Simulation summary

Mo$_2$Ru$_3$Ni (P$\bar{6}$m2), point defect $\mathrm{W_{Mo}}$, W doping level: 25% by OFR2 → density of states within about 0.4 eV of the Fermi level 1.118 states/eV per atom, spin polarisation near the Fermi level -7.72 %
SnGe (P63/mmc) by r2SCAN → density of states within about 0.4 eV of the Fermi level 0.045 states/eV per atom
TaNbRu$_4$Rh$_2$ (P4/mmm), point defect $\mathrm{W_{Nb}}$, 1 out of 4 by PBEsol → density of states within about 0.4 eV of the Fermi level 0.906 states/eV per atom
Mn3IrRhSe8 (Cm), at 4 GPa by vdW-DF (remark: not the ground state) → density of states within about 0.4 eV of the Fermi level 0.599 states/eV per atom, spin polarisation near the Fermi level 4.82 %, largest spin moment on one atom 3.248 μB
Rh$_5$Sn$_3$ (Cmmm), point defect $\mathrm{Ga_{Sn}}$ (8-fold site), 1 out of 12 by PBEsol → density of states within about 0.4 eV of the Fermi level 0.583 states/eV per atom
ordered MoSe$_{0.5}$Te$_{1.5}$, 2D slab by HSE06 → density of states within about 0.4 eV of the Fermi level 0.218 states/eV per atom
Co$_2$NiIn$_3$ (P4/mmm) by PBEsol → density of states within about 0.4 eV of the Fermi level 0.705 states/eV per atom, spin polarisation near the Fermi level -11.20 %, highest zone-centre vibration of the computed cell 218.5 cm⁻¹, largest spin moment on one atom 0.615 μB
La3Te4 (I-43d), +1% uniaxial strain along [110] by HSE06 → density of states within about 0.4 eV of the Fermi level 0.623 states/eV per atom
Sc$_3$Ag$_3$VS$_8$ (R$\bar{3}$m), same cell size and shape as Sc$_3$Ag$_3$VSe$_8$ by PBEsol → density of states within about 0.4 eV of the Fermi level 0.326 states/eV per atom, spin polarisation near the Fermi level 79.39 %, largest spin moment on one atom 1.108 μB
LaPd$_4$Zn$_8$ (C2/m), point defect $\mathrm{Ni_{Zn}}$ (14-fold site), 1 out of 16 by HSE06 → density of states within about 0.4 eV of the Fermi level 0.368 states/eV per atom
Mo$_4$Al$_4$B$_{15}$C (Cm) by r2SCAN → density of states within about 0.4 eV of the Fermi level 0.267 states/eV per atom
Co$_5$Ni$_2$Ge$_4$ (P3m1) by mBEEF → density of states within about 0.4 eV of the Fermi level 0.564 states/eV per atom, spin polarisation near the Fermi level -26.53 %, largest spin moment on one atom 1.898 μB
Zr$_8$Pt$_2$AgAu (I4/mmm) by rev-vdW-DF2 → density of states within about 0.4 eV of the Fermi level 0.670 states/eV per atom
Sc$_3$Hf$_2$ZrN$_6$ (C2/m), neutral point defect $\mathrm{Sc_{Hf}}$, 36-atom supercell by HSE06 → density of states within about 0.4 eV of the Fermi level 0.181 states/eV per atom
Ta$_2$MoAl$_7$Co (Cm) by PBEsol → density of states within about 0.4 eV of the Fermi level 0.433 states/eV per atom, shear modulus (Hill average) 80.94 GPa, Young's modulus (Hill average) 205.6 GPa, Poisson's ratio (Hill average) 0.270, longitudinal speed of sound in a polycrystal 6.007 km/s, transverse speed of sound in a polycrystal 3.371 km/s
Ni$_9$AlSn$_2$ (P4/mmm) by r2SCAN (remark: doubtful: a missing or small moment may come from starting with too little spin, or none) → density of states within about 0.4 eV of the Fermi level 0.868 states/eV per atom
Pd$_3$Bi$_2$S$_2$ (I2$_1$3), neutral point defect $\mathrm{Pd_{i}}$, 28-atom supercell by PBEsol → density of states within about 0.4 eV of the Fermi level 0.292 states/eV per atom
Au2AgZn4 (C2/m) by r2SCAN → density of states within about 0.4 eV of the Fermi level 0.246 states/eV per atom
Cu$_3$Sn (P6$_3$/mmc), point defect $\mathrm{Pt_{Sn}}$, 1 out of 6 by PBEsol → density of states within about 0.4 eV of the Fermi level 0.311 states/eV per atom
Sc$_{10}$Ge$_3$Te$_3$ (P$\bar{6}$2m), neutral point defect $\mathrm{Ge_{Te}}$, 32-atom supercell by HSE06 → density of states within about 0.4 eV of the Fermi level 0.584 states/eV per atom
Zr2NbPt9 (P4/mmm), Fe substituting for Pt (site 2 of 4), 1 in 18 by optPBE-vdW (remark: doubtful: the average over energy may be far from the value at the Fermi level itself, and can even change the other way) → density of states within about 0.4 eV of the Fermi level 0.473 states/eV per atom
Ta$_3$V$_2$C$_5$ (C2/m) by rMS-RPBEl → density of states within about 0.4 eV of the Fermi level 0.357 states/eV per atom
ordered Cd$_{0.5}$Hg$_{0.5}$Se (P4/mmm), (1,1) superlattice by SCAN → density of states within about 0.4 eV of the Fermi level 0.288 states/eV per atom
YSi$_3$ (I4/mmm), point defect $\mathrm{Mo_{Y}}$ (site 2 of 2), Mo doping level: 6.25% by vdW-DF-cx → density of states within about 0.4 eV of the Fermi level 0.366 states/eV per atom